Computed values

cesium magnesium vanadium chloride CsMgVCl₆ (space group No. 5) by r2SCAN+U+rVV10 -> effective valence band density of states (300 K) 1e+21 per cm³, separation of the two highest valence bands in the VBM spin channel 0.01 eV, separation of the valence-band edges of the two spin channels 1.01 eV
C₁₀H₄F₂I₂N₂ (space group No. 15) by r2SCAN+rVV10 -> number of electrons in occupied 5p states per I atom 4.8, centre of gravity of the occupied I 5p states with respect to the top of the valence band -1.16 eV, number of electrons in occupied 2p states per F atom 5.3, centre of gravity of the occupied F 2p states with respect to the top of the valence band -5.88 eV
Mg-Ag-Ga compound MgAgGa₄ (space group No. 10) by DFT (r2SCAN) -> ΔEf 0.0 eV atom⁻¹
cesium samarium manganese selenide CsSmMnSe₃ (space group No. 63) by Meep, on r2SCAN with the gap of HSE06 -> wire grid polarizer contrast ratio at 248 nm 20.8 dB, wire-grid polarizer transmittance at 248 nm 53 %
Ca-Mg-Ir compound CaMg₃Ir (space group No. 11) by DFT (r2SCAN) -> reflectivity for light of wavelength 450 nm 59 %, reflectivity for light of wavelength 550 nm 62 %, reflectivity for light of wavelength 633 nm 66 %, reflectivity for light of wavelength 650 nm 66 %
Ta2Cd (space group I4/mmm) by DFT-PBEsol -> near-Fermi-level density of states (DOS, window half-width ≈ 0.2 eV) 1.117 states/eV per atom, average electron speed at the Fermi level 3.142 10⁵ m/s, stiffness matrix element C11 185.7 GPa, stiffness matrix element C12 195.0 GPa, stiffness matrix element C13 116.7 GPa, stiffness matrix element C33 181.6 GPa
AgCsS₃Te (space group No. 14) by r2SCAN+rVV10 -> elastic constant C44 13.8 GPa, elastic constant C55 12.0 GPa, elastic constant C66 13.1 GPa, elastic constant C15 -5.5 GPa, elastic constant C25 1.0 GPa, elastic constant C35 2.7 GPa
gallium niobium sulfide GaNbS₂ (space group No. 187) by DFT (r2SCAN) -> bare plasma frequency ωpl 2.11 eV, rms electron group velocity at EF 5.41 ×10⁵ m/s, ρ0 × λ 60.1 ×10⁻¹⁶ Ω m²
CaFe4B4 (space group P42/n) by DFT (r2SCAN) -> electric field gradient Vzz at B 1.31 ×10²¹ V/m², EFG asymmetry (B) 0.25, B NQCC (absolute value) 1.29 MHz, highest nuclear quadrupole resonance frequency of boron 0.652 MHz
lead zirconium oxide PbZrO₄ (space group No. 109) by DFT (r2SCAN) -> position of the strongest Raman peak 376 cm-1, percentage of the total Raman spectral area in the strongest line 25, absolute Raman scattering efficiency of the strongest line 500 ×10⁻⁹ per cm per sr, Raman efficiency summed over all modes 2000 ×10⁻⁹ per cm per sr, mean ε∞ 5.47
Sn₁₅.₄Ga₁₀.₂Si₉.₅O₆₅ glass by r2SCAN+rVV10 (remark: a learned potential made the glass) -> ρ 5.088 g/cm3, modulus of elasticity 106.748 GPa, mean cation coordination number 4.952, average distance between bonded atoms 1.923 Å, formation energy per atom (E_form) -2.103 eV atom⁻¹
copper tin oxide CuSnO₂ (space group No. 12), -3% isotropic strain within the (010) plane by PBEsol+DMFT -> long-time d-shell moment in the paramagnet (maximum over sites) 0.832 μB, largest instantaneous d-shell magnetic moment 0.934 μB
cesium silver actinium fluoride CsAgAc₂F₈ (space group No. 10) by r2SCAN shifted to the HSE06 gap -> static index of refraction (electronic only) 1.53, high-frequency dielectric constant 2.35, refractive index at 589 nm 1.54, birefringence Δn at long wavelengths 0.008, birefringence at 589 nm 0.008, constringence 81
Hf4GaPN2 (space group P-6m2) by DFT (r2SCAN) -> absorptive part of the interband relative permittivity at 3 eV 20, absorptive part of the interband relative permittivity at 5 eV 6.4
La-Ru-Pt-Ga compound LaRuPtGa₂ (space group No. 129) by DFT (r2SCAN) (remark: metallic, and in good metals electrons carry most of the heat) -> bulk-to-shear modulus ratio 4.27, longitudinal sound velocity 4.02 km s⁻¹, transverse wave speed cT 1.70 km s⁻¹, mean acoustic wave velocity 1.92 km s⁻¹, characteristic Debye temperature Θ 213 K, glass limit of κ_lat 0.57 W/m-K
potassium actinium chromium oxide KAcCr₂O₈ (space group No. 164) by DFT (r2SCAN) -> average electron effective mass 3.90 m₀